Simulation summary

alpha-VIr [Cmmm, no. 65] / optB86b-vdW / total magnetic moment per formula unit 0.00 μB
SrFeN2 [P-1, no. 2] / r²SCAN+rVV10 / net moment per formula unit 0.00 μB
BiMn2O5 [Pbam] / r²SCANh (remark: in its own antiferromagnetic order) / total magnetic moment 0.00 μB/formula unit
MgNbFe2 [Fm-3m] / TPSS (remark: another spin order may be lower) / total magnetic moment per formula unit 2.88 μB
CrNiN2 [I-42d, no. 122] / r2SCAN (remark: doubtful) / magnetic moment per formula unit 0.00 μB
Ti3V2Mn3 [Immm, no. 71] / r2SCAN / magnetic moment 0.00 μB per formula unit
Ir6Sn5Bi [P31m] / r2SCAN / magnetic moment 0.00 μB/formula unit
CoCr2Te4 [C2/m, no. 12] / HSE06 / magnetic moment 7.45 μB/formula unit
Tb2SI2 [R-3m] / rev-vdW-DF2 (remark: 4f moments left out) / total magnetic moment per formula unit 0.00 μB
Ta3Ti3C4 [P3m1, no. 156] / PBEsol / total spin moment 0.33 μB/formula unit
orthorhombic strontium dihydride / r²SCAN+rVV10 / total spin moment 0.00 μB/formula unit
Rb3Hg2Cl2F5 [I4/mmm, no. 139] / r2SCAN / total magnetic moment per formula unit 0.00 μB
MnMoF6 [R-3, no. 148] / MVS / M_tot 7.00 μB per formula unit
Mo6Ga2Ge7 [R-3, no. 148] / r2SCAN / magnetic moment per formula unit 0.00 μB
K2LiFeCl6 [I4/mcm, no. 140] / r²SCAN+U+rVV10 / net moment 0.00 μB/formula unit
3R-copper(I) ferrite / HISS (remark: other calculations of this phase find no net moment) / total spin moment per formula unit 5.0 μB
AlTiN2 [R-3m] / LDA / net magnetic moment 0.00 μB/formula unit
PdSi3As4 [I-42m, no. 121] / r2SCAN / total spin moment per formula unit 0.00 μB
LaIr2B2 [I4/mmm, no. 139] / PBE / net moment per formula unit 0.00 μB
SrBe2As2 [P-3m1, no. 164] / r2SCAN / net moment 0.00 μB/formula unit
Ni3Pd [Fm-3m, no. 225] / SCAN (remark: another spin order may be lower) / magnetic moment 2.43 μB/formula unit
AgScS2 [P3m1, no. 156] / r2SCAN / magnetic moment 0.00 μB per formula unit
Hf3Se4 [P63/mmc, no. 194] / r²SCAN+rVV10 / net moment 0.00 μB/formula unit
manganese(II) niobate [Pbcn, no. 60] / HSE06 / total magnetic moment per formula unit 0.00 μB
Mn3SiSe5 [C2/m, no. 12] / r²SCAN+rVV10 (remark: the magnetic order is undecided) / magnetic moment per formula unit 4.00 μB
Mg2InO2(BO3) [P2/m, no. 10] / PBEsol / total spin moment 0.00 μB per formula unit
Mn4Zn5 [I4/mmm, no. 139] / r2SCAN / total spin moment per formula unit 0.00 μB
silver vanadium trioxide [Cmme, no. 67] / PBE / total magnetic moment per formula unit 0.00 μB
Ag2FeSiS4 [Fmm2, no. 42] / rev-vdW-DF2 / net magnetic moment 0.00 μB/formula unit
Co4Pd [R-3m] / HSE06 / net magnetic moment 8.11 μB per formula unit
MgZnAlO2(BO3) [P2/m] / r2SCAN / total spin moment 0.00 μB per formula unit
Ba2SiP4 [I-42d, no. 122] / r2SCAN / net magnetic moment 0.00 μB/formula unit